Computed values

We ran PBEsol on SrSn5 [P6/mmm] and found that its unit cell volume is 165.6 Å³, its number of formula units Z is 1 and its volume per atom is 27.61 Å³.

When GaAl4N5 [I-4] is calculated with rMS-RPBEl, the unit cell volume (20 atoms) is 216.5 Å³ and the volume per atom is 10.83 Å³.

We ran PBEsol on Li<sub>2</sub>SrAsH [Cmcm] and found that its unit cell volume is 334.5 Å³ and its number of atoms in the cell is 20.

When HfMo<sub>2</sub>O<sub>8</sub> [P-3m1] is calculated with rVV10 (remark: doubtful: it relaxed to a cell whose proportions differ from the given one's by over 8%), the unit cell volume is 175.7 Å³ and the number of atoms in the cell is 11.

We ran PBE on InGaSnO<sub>5</sub> [P2/m] and found that its unit cell volume (Z = 4) is 428.0 Å³.

We ran AM05 on ordered YSc<sub>0.5</sub>In<sub>0.5</sub>N<sub>2</sub> [P2/m] and found that its unit cell volume is 104.7 Å³ and its number of atoms in the cell is 8.

We ran r²SCAN on Ga<sub>2</sub>Al<sub>3</sub>P<sub>5</sub> [R3m] and found that its unit cell volume (hexagonal axes) is 611.7 Å³, its number of formula units Z is 3 and its volume per atom is 20.39 Å³.

We ran MACE-MPA-0 (machine-learned potential) on VMoN<sub>2</sub> [P4/mmm] and found that its unit cell volume (4 atoms) is 37.65 Å³.

We ran LDA on ordered CsNaMg<sub>0.5</sub>Zn<sub>0.5</sub>O<sub>2</sub> [C2] and found that its unit cell volume (20 atoms) is 317.6 Å³.

When NaTbSi<sub>2</sub>O<sub>6</sub> [P-1] is calculated with HSE06, the unit cell volume (Z = 3) is 427.2 Å³ and the volume per atom is 14.24 Å³.

When Sr<sub>2</sub>MnAlTe<sub>5</sub> [Cmc2<sub>1</sub>] is calculated with r2SCAN+rVV10, the unit cell volume is 1149 Å³ and the number of atoms in the cell is 36.

When Ba<sub>3</sub>GaN<sub>3</sub> [P6<sub>3</sub>/m] is calculated with PET-MAD-S 1.6 (machine-learned potential), the unit cell volume is 318.0 Å³, the number of formula units Z is 2 and the volume per atom is 22.72 Å³.

We ran SevenNet-0 (machine-learned potential) on Ni4GeSi [P-6m2] and found that its unit cell volume (6 atoms) is 68.47 Å³.

We ran PBEsol on Ta6NbC7 [R-3m] and found that its unit cell volume (hexagonal axes) is 460.8 Å³ and its number of formula units Z is 3.

We ran r²SCAN on V2NH [R-3m] and found that its unit cell volume (hexagonal axes, 12 atoms) is 96.00 Å³.

When Ti<sub>2</sub>In<sub>2</sub>N [R-3m] is calculated with r²SCAN, the unit cell volume (hexagonal axes, 15 atoms) is 247.2 Å³ and the volume per atom is 16.48 Å³.

We ran PET-OMAD-S (machine-learned potential) on Rb<sub>2</sub>FBr [P4/mbm] and found that its unit cell volume (8 atoms) is 237.8 Å³.

When tetragonal SrSnO<sub>3</sub> is calculated with PBE, the unit cell volume (20 atoms) is 274.1 Å³ and the volume per atom is 13.71 Å³.

We ran PBE on rutile HfO<sub>2</sub> and found that its unit cell volume is 77.37 Å³ and its number of formula units Z is 2.

When Ba<sub>2</sub>HfTaO<sub>6</sub> [P4/mmm] is calculated with PBE, the unit cell volume (10 atoms) is 143.6 Å³.

When ordered Ga<sub>0.25</sub>Al<sub>0.75</sub>P [Pmm2] is calculated with MACE-MPA-0 (machine-learned potential) (remark: doubtful: it relaxed to a cell whose proportions differ from the given one's by over 8%), the unit cell volume (8 atoms) is 156.7 Å³.

We ran PBE on Pb<sub>2</sub>TiRuO<sub>6</sub> [Pmm2] and found that its unit cell volume is 126.7 Å³ and its number of formula units Z is 1.

We ran MACE-MPA-0+D3(BJ) (machine-learned potential) on Ba2SeSO6 [Pm] and found that its unit cell volume (Z = 1) is 172.3 Å³ and its volume per atom is 17.23 Å³.

When Ba<sub>2</sub>ZrTaO<sub>6</sub> [Fm-3m] is calculated with SevenNet-0 (machine-learned potential), the unit cell volume (Z = 4) is 590.9 Å³.